Calculated properties

Within PBE, Cr4Mn19B2C4 (space group Imm2) (remark: another spin order may be lower) is found to have a magnetic moment of 9.77 μB per formula unit.

Within r2SCAN, yttrium scandate (space group Ibca, orthorhombic) is found to have a magnetic moment per formula unit of 0.00 μB.

Within r2SCAN, HfIrGa (space group P6̄2m, hexagonal) (remark: the magnetic order is undecided) is found to have a total spin moment of 0.07 μB per formula unit.

Within optB86b-vdW, BiCdSe₂I (space group C2/m, monoclinic) is found to have a magnetic moment of 0.00 μB/formula unit.

BaU₂Te₆ (space group Immm, orthorhombic) was studied in PBE, where its magnetic moment equals 0.00 μB per formula unit.

RbCr₂NS₂ (space group P4/mmm, tetragonal) was studied in r2SCAN, where its net moment per formula unit equals 0.00 μB.

Within BEEF-vdW, GdCoBC (space group Cc, monoclinic) (remark: another spin order may be lower) is found to have a total magnetic moment of 6.90 μB per formula unit.

Within r2SCAN+U, Nb₄VO₁₂ (space group P1, triclinic) (remark: the magnetic order is undecided) is found to have a magnetic moment of 1.00 μB per formula unit.

Within r2SCAN, Ce₃Ru₄Ge₁₃ (space group P4₂mc, tetragonal) is found to have a total magnetic moment of 0.45 μB per formula unit.

BaCaHf₂O₆ (space group I4mm, tetragonal) was studied in r2SCAN, where its total spin moment equals 0.00 μB/formula unit.

Within r2SCAN+rVV10, HgZnGe₂As₄ (space group I4̄, tetragonal) is found to have a net magnetic moment per formula unit of 0.00 μB.

Within HSE06, CdZn5Se3S3 (space group Pmm2) is found to have a total spin moment of 0.00 μB per formula unit.

Within LDA, Ca₂MnO₂Cl₂ (space group I4/mmm, tetragonal) (remark: another spin order may be lower) is found to have a total spin moment of 4.21 μB per formula unit.

SrPbHg₆Ti₈O₂₄ (space group R3, rhombohedral) was studied in r2SCAN, where its net moment equals 0.00 μB per formula unit.

Within r2SCAN+U, Ag₂MnF₆ (space group P3̄1m, trigonal) (remark: the magnetic order is undecided) is found to have a total magnetic moment of 3.00 μB/formula unit.

Within r2SCAN, CaAg₄O₃ (space group P6₃/mmc, hexagonal) (remark: the magnetic order is undecided) is found to have a total magnetic moment per formula unit of 0.35 μB.

Within r2SCAN, YMn₃GaGe (space group P6̄m2, hexagonal) is found to have a total magnetic moment of 0.00 μB per formula unit.

Within r2SCAN, Bi2RuAlO6 (space group Fm-3m) (remark: doubtful; another spin order may be lower) is found to have a net moment per formula unit of 1.11 μB.

K₁₄Zn₃As₆O (space group R3̄, rhombohedral) was studied in r2SCAN+rVV10, where its total magnetic moment equals 0.00 μB/formula unit.

Cs₂K₂OsO₄ (space group C2/m, monoclinic) was studied in r2SCAN, where its net moment equals 0.00 μB per formula unit.

Within HSE06, La₂PtO₂ (space group I4/mmm, tetragonal) is found to have a net moment per formula unit of 0.00 μB.

Within LDA, NiFe (space group P4/nmm) is found to have a magnetic moment per formula unit of 2.86 μB.

ScGa₂Al₃ (space group P4/mmm, tetragonal) was studied in r2SCAN, where its total magnetic moment equals 0.00 μB per formula unit.

Within r2SCAN, Fe3Rh4Ir2 (space group C2/m) is found to have a magnetic moment of 0.00 μB per formula unit.

Within r2SCAN, lithium thioantimonate (space group P4̄2₁c, tetragonal) is found to have a magnetic moment per formula unit of 0.00 μB.

Within r2SCAN, Sr4Zr4O11 (space group Pm) is found to have a magnetic moment per formula unit of 0.00 μB.

Na₂Mn₂AsSb (space group P4mm, tetragonal) was studied in PBE (remark: not the ground state), where its magnetic moment equals 4.71 μB/formula unit.

MnSb₂SiO₆ (space group P1̄, triclinic) was studied in r2SCAN+U, where its magnetic moment equals 0.00 μB per formula unit.

CaMnF₆ (space group C2/m, monoclinic) was studied in LDA (remark: other calculations of this phase find no net moment), where its magnetic moment equals 3.00 μB per formula unit.

Within r2SCAN+U, MnPF₆ (space group R3̄, rhombohedral) is found to have a net magnetic moment of 0.00 μB/formula unit.

NiAg (space group R3̄m, rhombohedral) was studied in AM05, where its total magnetic moment per formula unit equals 0.36 μB.

CsCl-type ScRu was studied in r2SCAN+rVV10, where its total magnetic moment per formula unit equals 0.00 μB.